Calculated properties

formula & space group & system & functional & remark & result \\
\hline
TaSiGe & P3112 & - & GGA-PBEsol & - & volume 15.0 Å³ per atom \\
Mn$_4$CrS$_8$ & R$\bar{3}$m, rhombohedral & - & r²SCAN & - & states at the Fermi level per eV per atom of its element (Mn 3d) 0.34; states at the Fermi level per eV per atom of its element (Cr 3d) 0.21; states at the Fermi level per eV per atom of its element (S 3p) 0.27 \\
ordered BiSbSe$_{0.5}$Te$_{2.5}$ & P2/m, monoclinic & - & HSE06+D3 & doubtful & extinction coefficient at 589 nm 3.216 \\
tetragonal rutile tin(IV) oxide & - & pair made of niobium at the tin position and zinc at the tin position (NbSn–ZnSn) & r²SCAN & - & binding energy (positive if they attract) (Nb_Sn(+1) + Zn_Sn(-1) → Nb_Sn–Zn_Sn(0)) 0.91 eV; binding energy (positive if they attract) (Nb_Sn(+1) + Zn_Sn(-2) → Nb_Sn–Zn_Sn(-1)) 1.43 eV \\
K3MoO3(PO4) & C2/m & electrons & HSE06 + spin-orbit coupling & The electrons are so heavy that they may hop rather than move in bands, which the calculation assumes & Seebeck coefficient at 300 K (doping 1e+18 per cm³) -702 μV/K; Seebeck coefficient at 300 K (doping 1e+19 per cm³) -504 μV/K; Seebeck coefficient at 300 K (doping 1e+20 per cm³) -305 μV/K; Seebeck coefficient at 300 K (doping 1e+21 per cm³) -108 μV/K \\
Zr$_2$CuGe$_4$ & Cmcm, orthorhombic & - & r²SCAN & - & highest mode slope 3.9 cm-1/GPa; highest mode Gruneisen parameter 1.81; least Gruneisen parameter of modes from 50 cm-1 1.34; bulk modulus 121 GPa \\
BaZr(AsO4)2 & C2/m & - & r²SCAN & has imaginary modes & most imaginary phonon frequency -43 cm-1; highest phonon frequency 973 cm-1; highest longitudinal phonon frequency at gamma 958 cm-1 \\
aluminium monoselenide (AlSe) & P6$_3$/mmc, hexagonal & mobile holes (h⁺) & HSE06 + spin-orbit coupling & - & Seebeck coefficient at 300 K (doping 1e+18 per cm³) 514 μV/K; Seebeck coefficient at 300 K (doping 1e+19 per cm³) 317 μV/K; Seebeck coefficient at 300 K (doping 1e+20 per cm³) 134 μV/K \\